Calculated properties

trigonal Ca₃Te₂S (P3̄m1) by r²SCAN+SOC -> intrinsic electrical conductivity divided by the relaxation time at 900 K 0.00061 ×10¹⁸ per Ω m s
NbRhSn (F-43m) by HSE06+SOC -> intrinsic electrical conductivity divided by the relaxation time at 900 K 0.0073 ×10¹⁸ per Ω m s
monoclinic Cu₂GeO₃ (Cc) by r²SCAN+SOC (remark: The undoped crystal's own electrons and holes change the coefficient by 10 μV/K or more up to 10¹⁸ per cm³ at 300 K, up to 10²⁰ at 600 K and up to 10²¹ at 900 K, and the second set's often at heavier doping and lower temperature too. Those values, of which some even have their sign reversed, hang on the gap, and on giving electrons and holes the same relaxation time. r2SCAN usually makes a gap too narrow. HSE06 gives these bands a gap of 1.53 eV) -> undoped electrical conductivity over relaxation time along the best-conducting direction at 300 K 0.012 ×10¹⁸ per Ω m s, undoped electrical conductivity over relaxation time along the best-conducting direction at 600 K 0.66 ×10¹⁸ per Ω m s, undoped electrical conductivity over relaxation time along the best-conducting direction at 900 K 3.1 ×10¹⁸ per Ω m s, σ/τ (no doping, second principal direction, T = 300 K) 0.0073 ×10¹⁸ per Ω m s, σ/τ (no doping, second principal direction, T = 600 K) 0.42 ×10¹⁸ per Ω m s, σ/τ (no doping, second principal direction, T = 900 K) 2.1 ×10¹⁸ per Ω m s
tetragonal Cu₄CdZnSn₂S₈ (P4̄2m) by r²SCAN+SOC (remark: The undoped crystal's own electrons and holes change the coefficient by 10 μV/K or more up to 10¹⁹ per cm³ at 600 K and up to 10²⁰ at 900 K, and the second set's often at heavier doping and lower temperature too. Those values, of which some even have their sign reversed, hang on the gap, and on giving electrons and holes the same relaxation time. r2SCAN usually makes a gap too narrow. HSE06 gives these bands a gap of 1.13 eV) -> intrinsic electrical conductivity divided by the relaxation time at 300 K 0.0051 ×10¹⁸ per Ω m s, intrinsic electrical conductivity divided by the relaxation time at 600 K 0.25 ×10¹⁸ per Ω m s, intrinsic electrical conductivity divided by the relaxation time at 900 K 1.1 ×10¹⁸ per Ω m s
Ba5TeSe4 (Immm) by r²SCAN+SOC -> relaxation-time-normalized electrical conductivity of the undoped crystal parallel to the a axis at 900 K 4e-05 ×10¹⁸ per Ω m s, b-axis electrical conductivity per relaxation time σ/τ of the undoped material at 900 K 5.1e-05 ×10¹⁸ per Ω m s, ratio of c-axis electrical conductivity to relaxation time at 900 K without doping 2.9e-05 ×10¹⁸ per Ω m s
orthorhombic Ca₃Al₂Si₂ (Immm) by r²SCAN+SOC (remark: The undoped crystal's own electrons and holes change the coefficient by 10 μV/K or more up to 10²¹ per cm³ at 300 K, up to 10²¹ at 600 K and up to 10²¹ at 900 K, and the second set's often at heavier doping and lower temperature too. Those values, of which some even have their sign reversed, hang on the overlap, and on giving electrons and holes the same relaxation time. r2SCAN can close a real gap. HSE06 gives these bands no gap) -> ratio of c-axis electrical conductivity to relaxation time at 300 K without doping 18 ×10¹⁸ per Ω m s, ratio of c-axis electrical conductivity to relaxation time at 600 K without doping 18 ×10¹⁸ per Ω m s, ratio of c-axis electrical conductivity to relaxation time at 900 K without doping 18 ×10¹⁸ per Ω m s
orthorhombic NaCdAs (Pnma) by HSE06+SOC -> ratio of c-axis electrical conductivity to relaxation time at 300 K without doping 0.048 ×10¹⁸ per Ω m s, ratio of c-axis electrical conductivity to relaxation time at 600 K without doping 0.48 ×10¹⁸ per Ω m s, ratio of c-axis electrical conductivity to relaxation time at 900 K without doping 1.3 ×10¹⁸ per Ω m s
monoclinic Ga₂AlTe₃ (C2/m) by r²SCAN+SOC -> intrinsic electrical conductivity divided by the relaxation time at 900 K 0.00077 ×10¹⁸ per Ω m s
cubic HgCd₇Te₈ (F4̄3m) by HSE06+SOC -> intrinsic electrical conductivity divided by the relaxation time at 600 K 0.00020 ×10¹⁸ per Ω m s, intrinsic electrical conductivity divided by the relaxation time at 900 K 0.0092 ×10¹⁸ per Ω m s
delta-Y2S3 (P21/m) by r²SCAN+SOC -> intrinsic electrical conductivity divided by the relaxation time at 900 K 3.4e-05 ×10¹⁸ per Ω m s
orthorhombic LaInTe₂ (Amm2) by r²SCAN+SOC (remark: The undoped crystal's own electrons and holes change the coefficient by 10 μV/K or more up to 10¹⁹ per cm³ at 600 K and up to 10²⁰ at 900 K, and the second set's often at heavier doping and lower temperature too. Those values, of which some even have their sign reversed, hang on the gap, and on giving electrons and holes the same relaxation time. r2SCAN usually makes a gap too narrow. HSE06 gives these bands a gap of 0.41 eV) -> relaxation-time-normalized electrical conductivity of the undoped crystal parallel to the a axis at 300 K 0.032 ×10¹⁸ per Ω m s, relaxation-time-normalized electrical conductivity of the undoped crystal parallel to the a axis at 600 K 1.1 ×10¹⁸ per Ω m s, relaxation-time-normalized electrical conductivity of the undoped crystal parallel to the a axis at 900 K 4.2 ×10¹⁸ per Ω m s, b-axis electrical conductivity per relaxation time σ/τ of the undoped material at 300 K 0.013 ×10¹⁸ per Ω m s, b-axis electrical conductivity per relaxation time σ/τ of the undoped material at 600 K 0.56 ×10¹⁸ per Ω m s, b-axis electrical conductivity per relaxation time σ/τ of the undoped material at 900 K 2.6 ×10¹⁸ per Ω m s
rhombohedral As₂Te₃ by r²SCAN+SOC (remark: The undoped crystal's own electrons and holes change the coefficient by 10 μV/K or more up to 10¹⁸ per cm³ at 300 K, up to 10¹⁹ at 600 K and up to 10²⁰ at 900 K, and the second set's often at heavier doping and lower temperature too. Those values, of which some even have their sign reversed, hang on the gap, and on giving electrons and holes the same relaxation time. r2SCAN usually makes a gap too narrow. HSE06 gives these bands a gap of 0.38 eV) -> relaxation-time-normalized electrical conductivity of the undoped crystal parallel to the a axis at 300 K 0.071 ×10¹⁸ per Ω m s, relaxation-time-normalized electrical conductivity of the undoped crystal parallel to the a axis at 600 K 1.7 ×10¹⁸ per Ω m s, relaxation-time-normalized electrical conductivity of the undoped crystal parallel to the a axis at 900 K 6.4 ×10¹⁸ per Ω m s, ratio of c-axis electrical conductivity to relaxation time at 300 K without doping 0.036 ×10¹⁸ per Ω m s, ratio of c-axis electrical conductivity to relaxation time at 600 K without doping 0.83 ×10¹⁸ per Ω m s, ratio of c-axis electrical conductivity to relaxation time at 900 K without doping 3.2 ×10¹⁸ per Ω m s
Sr2AgCuSe2F2 (P-4m2) by r²SCAN+SOC -> intrinsic electrical conductivity divided by the relaxation time at 900 K 0.00077 ×10¹⁸ per Ω m s
hexagonal MoS₂ (P6̄m2) by r²SCAN+SOC -> relaxation-time-normalized electrical conductivity of the undoped crystal parallel to the a axis at 900 K 0.0037 ×10¹⁸ per Ω m s, ratio of c-axis electrical conductivity to relaxation time at 900 K without doping 0.0026 ×10¹⁸ per Ω m s
orthorhombic BaAg₂TiS₄ (I222) by r²SCAN+SOC (remark: The undoped crystal's own electrons and holes change the coefficient by 10 μV/K or more up to 10¹⁸ per cm³ at 600 K and up to 10¹⁹ at 900 K, and the second set's often at heavier doping and lower temperature too. Those values hang on the gap, and on giving electrons and holes the same relaxation time. r2SCAN usually makes a gap too narrow. HSE06 gives these bands a gap of 1.25 eV) -> intrinsic electrical conductivity divided by the relaxation time at 300 K 1.9e-05 ×10¹⁸ per Ω m s, intrinsic electrical conductivity divided by the relaxation time at 600 K 0.016 ×10¹⁸ per Ω m s, intrinsic electrical conductivity divided by the relaxation time at 900 K 0.20 ×10¹⁸ per Ω m s
orthorhombic Ba₂AgSi₃ (Fddd) by r²SCAN+SOC (remark: The undoped crystal's own electrons and holes change the coefficient by 10 μV/K or more up to 10¹⁹ per cm³ at 300 K, up to 10²⁰ at 600 K and up to 10²¹ at 900 K, and the second set's often at heavier doping and lower temperature too. Those values, of which some even have their sign reversed, hang on the gap, and on giving electrons and holes the same relaxation time. r2SCAN usually makes a gap too narrow) -> ratio of c-axis electrical conductivity to relaxation time at 300 K without doping 0.52 ×10¹⁸ per Ω m s, ratio of c-axis electrical conductivity to relaxation time at 600 K without doping 2.4 ×10¹⁸ per Ω m s, ratio of c-axis electrical conductivity to relaxation time at 900 K without doping 4.4 ×10¹⁸ per Ω m s
In2Te5(I) (Cc) by HSE06+SOC -> intrinsic electrical conductivity divided by the relaxation time at 600 K 5.6e-05 ×10¹⁸ per Ω m s, intrinsic electrical conductivity divided by the relaxation time at 900 K 0.0052 ×10¹⁸ per Ω m s
tetragonal Ga₂MoO₆ (P4₂/mnm) by r²SCAN+SOC (remark: The undoped crystal's own electrons and holes change the coefficient by 10 μV/K or more up to 10¹⁸ per cm³ at 900 K, and the second set's often at heavier doping and lower temperature too. Those values hang on the gap, and on giving electrons and holes the same relaxation time. r2SCAN usually makes a gap too narrow. HSE06 gives these bands a gap of 2.00 eV) -> intrinsic electrical conductivity divided by the relaxation time at 600 K 0.00030 ×10¹⁸ per Ω m s, intrinsic electrical conductivity divided by the relaxation time at 900 K 0.014 ×10¹⁸ per Ω m s
hexagonal KNbS₂ (P6₃/mmc) by r²SCAN+SOC (remark: The undoped crystal's own electrons and holes change the coefficient by 10 μV/K or more up to 10¹⁸ per cm³ at 900 K, and the second set's often at heavier doping and lower temperature too. Those values hang on the gap, and on giving electrons and holes the same relaxation time. r2SCAN usually makes a gap too narrow. HSE06 gives these bands a gap of 1.29 eV) -> relaxation-time-normalized electrical conductivity of the undoped crystal parallel to the a axis at 600 K 0.00069 ×10¹⁸ per Ω m s, relaxation-time-normalized electrical conductivity of the undoped crystal parallel to the a axis at 900 K 0.030 ×10¹⁸ per Ω m s, ratio of c-axis electrical conductivity to relaxation time at 600 K without doping 0.00090 ×10¹⁸ per Ω m s
ZrTe (P-6m2) by r²SCAN+SOC (remark: The undoped crystal's own electrons and holes change the coefficient by 10 μV/K or more up to 10²⁰ per cm³ at 300 K, up to 10²⁰ at 600 K and up to 10²¹ at 900 K, and the second set's often at heavier doping and lower temperature too. Those values hang on the overlap, and on giving electrons and holes the same relaxation time. r2SCAN can close a real gap. HSE06 gives these bands no gap) -> relaxation-time-normalized electrical conductivity of the undoped crystal parallel to the a axis at 300 K 15 ×10¹⁸ per Ω m s, relaxation-time-normalized electrical conductivity of the undoped crystal parallel to the a axis at 600 K 21 ×10¹⁸ per Ω m s, relaxation-time-normalized electrical conductivity of the undoped crystal parallel to the a axis at 900 K 30 ×10¹⁸ per Ω m s, ratio of c-axis electrical conductivity to relaxation time at 300 K without doping 25 ×10¹⁸ per Ω m s, ratio of c-axis electrical conductivity to relaxation time at 600 K without doping 28 ×10¹⁸ per Ω m s, ratio of c-axis electrical conductivity to relaxation time at 900 K without doping 34 ×10¹⁸ per Ω m s
CaSn5Se6 (C2/m) by r²SCAN+SOC (remark: The undoped crystal's own electrons and holes change the coefficient by 10 μV/K or more up to 10¹⁹ per cm³ at 600 K and up to 10¹⁹ at 900 K, and the second set's often at heavier doping and lower temperature too. Those values hang on the gap, and on giving electrons and holes the same relaxation time. r2SCAN usually makes a gap too narrow. HSE06 gives these bands a gap of 0.35 eV) -> intrinsic electrical conductivity divided by the relaxation time at 300 K 0.0093 ×10¹⁸ per Ω m s, intrinsic electrical conductivity divided by the relaxation time at 600 K 0.32 ×10¹⁸ per Ω m s, intrinsic electrical conductivity divided by the relaxation time at 900 K 1.6 ×10¹⁸ per Ω m s
orthorhombic GeSeS (Pmm2) by r²SCAN+SOC (remark: The undoped crystal's own electrons and holes change the coefficient by 10 μV/K or more up to 10¹⁸ per cm³ at 300 K, up to 10¹⁹ at 600 K and up to 10²⁰ at 900 K, and the second set's often at heavier doping and lower temperature too. Those values, of which some even have their sign reversed, hang on the gap, and on giving electrons and holes the same relaxation time. r2SCAN usually makes a gap too narrow. HSE06 gives these bands a gap of 0.92 eV) -> relaxation-time-normalized electrical conductivity of the undoped crystal parallel to the a axis at 300 K 0.012 ×10¹⁸ per Ω m s, relaxation-time-normalized electrical conductivity of the undoped crystal parallel to the a axis at 600 K 0.63 ×10¹⁸ per Ω m s, relaxation-time-normalized electrical conductivity of the undoped crystal parallel to the a axis at 900 K 3.0 ×10¹⁸ per Ω m s, b-axis electrical conductivity per relaxation time σ/τ of the undoped material at 300 K 0.0043 ×10¹⁸ per Ω m s, b-axis electrical conductivity per relaxation time σ/τ of the undoped material at 600 K 0.23 ×10¹⁸ per Ω m s, b-axis electrical conductivity per relaxation time σ/τ of the undoped material at 900 K 1.2 ×10¹⁸ per Ω m s
orthorhombic Ba₂BiInS₅ (Cmc2₁) by r²SCAN+SOC -> intrinsic electrical conductivity divided by the relaxation time at 900 K 0.00026 ×10¹⁸ per Ω m s
tetragonal CuIn₂AsTe₂ (I4̄m2) by HSE06+SOC -> relaxation-time-normalized electrical conductivity of the undoped crystal parallel to the a axis at 300 K 0.00016 ×10¹⁸ per Ω m s, relaxation-time-normalized electrical conductivity of the undoped crystal parallel to the a axis at 600 K 0.033 ×10¹⁸ per Ω m s, relaxation-time-normalized electrical conductivity of the undoped crystal parallel to the a axis at 900 K 0.24 ×10¹⁸ per Ω m s, ratio of c-axis electrical conductivity to relaxation time at 600 K without doping 0.034 ×10¹⁸ per Ω m s, ratio of c-axis electrical conductivity to relaxation time at 900 K without doping 0.24 ×10¹⁸ per Ω m s
AgTaS3 (Cmcm) by r²SCAN+SOC (remark: The undoped crystal's own electrons and holes change the coefficient by 10 μV/K or more up to 10¹⁹ per cm³ at 300 K, up to 10²⁰ at 600 K and up to 10²⁰ at 900 K, and the second set's often at heavier doping and lower temperature too. Those values hang on the gap, and on giving electrons and holes the same relaxation time. r2SCAN usually makes a gap too narrow. HSE06 gives these bands a gap of 0.41 eV) -> ratio of c-axis electrical conductivity to relaxation time at 300 K without doping 1.4 ×10¹⁸ per Ω m s, ratio of c-axis electrical conductivity to relaxation time at 600 K without doping 4.1 ×10¹⁸ per Ω m s, ratio of c-axis electrical conductivity to relaxation time at 900 K without doping 7.4 ×10¹⁸ per Ω m s
HT-TiPtGe (Pnma) by r²SCAN+SOC (remark: The undoped crystal's own electrons and holes change the coefficient by 10 μV/K or more up to 10²⁰ per cm³ at 300 K, up to 10²¹ at 600 K and up to 10²¹ at 900 K, and the second set's often at heavier doping and lower temperature too. Those values hang on the overlap, and on giving electrons and holes the same relaxation time. HSE06 gives these bands no gap) -> ratio of c-axis electrical conductivity to relaxation time at 300 K without doping 12 ×10¹⁸ per Ω m s, ratio of c-axis electrical conductivity to relaxation time at 600 K without doping 20 ×10¹⁸ per Ω m s, ratio of c-axis electrical conductivity to relaxation time at 900 K without doping 26 ×10¹⁸ per Ω m s
rhombohedral Bi₂SeS₂ (R3̄m) by HSE06+SOC -> intrinsic electrical conductivity divided by the relaxation time at 300 K 9.4e-06 ×10¹⁸ per Ω m s, intrinsic electrical conductivity divided by the relaxation time at 600 K 0.016 ×10¹⁸ per Ω m s, intrinsic electrical conductivity divided by the relaxation time at 900 K 0.23 ×10¹⁸ per Ω m s
tetragonal Ag₂CuSbSe₄ (I4̄2m) by r²SCAN+SOC (remark: The undoped crystal's own electrons and holes change the coefficient by 10 μV/K or more up to 10²⁰ per cm³ at 300 K, up to 10²¹ at 600 K and up to 10²¹ at 900 K, and the second set's often at heavier doping and lower temperature too. Those values hang on the overlap, and on giving electrons and holes the same relaxation time. r2SCAN can close a real gap) -> relaxation-time-normalized electrical conductivity of the undoped crystal parallel to the a axis at 300 K 21 ×10¹⁸ per Ω m s, relaxation-time-normalized electrical conductivity of the undoped crystal parallel to the a axis at 600 K 25 ×10¹⁸ per Ω m s, relaxation-time-normalized electrical conductivity of the undoped crystal parallel to the a axis at 900 K 31 ×10¹⁸ per Ω m s, ratio of c-axis electrical conductivity to relaxation time at 300 K without doping 14 ×10¹⁸ per Ω m s, ratio of c-axis electrical conductivity to relaxation time at 600 K without doping 15 ×10¹⁸ per Ω m s, ratio of c-axis electrical conductivity to relaxation time at 900 K without doping 18 ×10¹⁸ per Ω m s
CuAu-ordered Ga₂SbAs (P4̄m2) by HSE06+SOC -> intrinsic electrical conductivity divided by the relaxation time at 300 K 6e-05 ×10¹⁸ per Ω m s, intrinsic electrical conductivity divided by the relaxation time at 600 K 0.020 ×10¹⁸ per Ω m s, intrinsic electrical conductivity divided by the relaxation time at 900 K 0.20 ×10¹⁸ per Ω m s
tetragonal Zr₃Pd₄Bi₂Sb₂ (I4̄2m) by r²SCAN+SOC (remark: The undoped crystal's own electrons and holes change the coefficient by 10 μV/K or more up to 10¹⁸ per cm³ at 600 K and up to 10¹⁹ at 900 K, and the second set's often at heavier doping and lower temperature too. Those values, of which some even have their sign reversed, hang on the gap, and on giving electrons and holes the same relaxation time. HSE06 gives these bands a gap of 0.78 eV) -> relaxation-time-normalized electrical conductivity of the undoped crystal parallel to the a axis at 600 K 0.011 ×10¹⁸ per Ω m s, relaxation-time-normalized electrical conductivity of the undoped crystal parallel to the a axis at 900 K 0.20 ×10¹⁸ per Ω m s, ratio of c-axis electrical conductivity to relaxation time at 600 K without doping 0.015 ×10¹⁸ per Ω m s, ratio of c-axis electrical conductivity to relaxation time at 900 K without doping 0.26 ×10¹⁸ per Ω m s
CaCuScTe3 (P21/m) by r²SCAN+SOC (remark: The undoped crystal's own electrons and holes change the coefficient by 10 μV/K or more up to 10¹⁹ per cm³ at 600 K and up to 10²⁰ at 900 K, and the second set's often at heavier doping and lower temperature too. Those values, of which some even have their sign reversed, hang on the gap, and on giving electrons and holes the same relaxation time. r2SCAN usually makes a gap too narrow. HSE06 gives these bands a gap of 0.70 eV) -> σ/τ (no doping, third principal direction, T = 300 K) 0.0030 ×10¹⁸ per Ω m s, σ/τ (no doping, third principal direction, T = 600 K) 0.093 ×10¹⁸ per Ω m s, σ/τ (no doping, third principal direction, T = 900 K) 0.35 ×10¹⁸ per Ω m s
monoclinic Ca₂W₃O₈ (Cm) by HSE06+SOC -> undoped electrical conductivity over relaxation time along the best-conducting direction at 900 K 0.00018 ×10¹⁸ per Ω m s, σ/τ (no doping, second principal direction, T = 900 K) 3e-05 ×10¹⁸ per Ω m s, σ/τ (no doping, third principal direction, T = 900 K) 6.1e-06 ×10¹⁸ per Ω m s